formula, space group, case, functional, remark, result
LiPt(SO4)2, C2/m, -, r²SCAN, -, cell volume per atom 11.6 Å^3/atom
CsDyMnBr6, P312, -, r2SCAN+U+rVV10 shifted to the HSE06 gap, 4f levels left out, lowest photon energy with direct absorption coefficient α_dir ≥ 1 μm⁻¹ 5.03 eV; theoretical offset of the absorption onset above the band gap 0.17 eV; lowest photon energy with direct absorption coefficient α_dir ≥ 10 μm⁻¹ 5.67 eV; 589 nm absorption coefficient due to k-conserving transitions 0.00 per μm; maximum theoretical PV efficiency for a 0.5-micrometer-thick absorber (direct absorption only) 0.0 %
beta-La2WO6, P212121, "N on O's site, site 4a at 0.0 0.29 0.82", HSE, -, trap level Et − Ev (3+/2+) 1.83 eV; trap depth Ec − Et (3+/2+) 2.91 eV
Cs2PdS, Cmcm, -, HSE, -, cell volume per atom 31.9 Å^3/atom